DFT results

crystal	symmetry	functional	result
RhTaO$_4$	I4$_1$md, no. 109	r²SCAN+rVV10	unit cell volume (24 atoms) 267.4 Å³
Sc$_2$GeHfO$_7$	Cm, no. 8	r2SCAN	volume of the conventional unit cell (Z = 2) 297.4 Å³
BaNiPuO6	P21/c	r²SCAN+U	unit-cell volume (36 atoms) 554.8 Å³
In17NbMo2TcO36	P1	r2SCAN	cell volume 698.2 Å³; number of atoms in the cell 57; volume per atom 12.25 Å³